| Formula | Method | Remark | Valence band offset ΔE_v (positive if lower in β-Al1.25In0.25Ga0.5O3) [eV] |
|---|---|---|---|
| β-Ga2O3–β-Al1.25In0.25Ga0.5O3 heterointerface, coherently strained to (−201)-oriented β-Ga2O3 | a dielectric-dependent hybrid + spin-orbit coupling | this method failed a lab check: barrier for holes | 0.130 |